First-principles data

Q: What does r²SCAN give for LaScZn4 (space group P6/mmm)?
A: The cell volume V is 121.1 Å³ and the number of atoms in the cell is 6.

Q: What does MACE-MPA-0 (machine-learned potential) give for Al₃SbO₇ (space group R3m, No. 160)?
A: The unit cell volume (hexagonal axes) is 386.0 Å³ and the number of atoms in the cell is 33.